Computed values

Formula & Functional & Spin magnetic moment of V [μB] \\
\hline
cubic Laves phase ZrV$_{2}$ & optB88-vdW & 0.00 \\
W5Si3-type pentavanadium trisilicide & PBE+D3 & 0.00 \\